## LaInO3 (P63/mmc)
r²SCAN results
remark: without LO-TO splitting
highest-frequency Γ mode without LO–TO splitting: 635 cm^-1

## BaPdP2O8 (R-3)
r²SCAN results
remark: without LO-TO splitting
highest-frequency Γ mode without LO–TO splitting: 1119 cm^-1

## Sr2PtO8H8 (P2_1/c)
r²SCAN results
remark: without LO-TO splitting
highest-frequency Γ mode without LO–TO splitting: 3762 cm^-1

## La2Ni2GeAs (P-6m2)
SevenNet-l3i5 (machine-learned potential) results
remark: without LO-TO splitting
highest-frequency Γ mode without LO–TO splitting: 190 cm^-1